Computed values

[r²SCAN] Al3O4 (P-3m1): unit-cell volume (Z = 1) = 81.76 Å³, volume per atom = 11.68 Å³
[PBE] Cs2Pb2Cl3Br3 (P-4m2): unit-cell volume (10 atoms) = 405.6 Å³, volume per atom = 40.56 Å³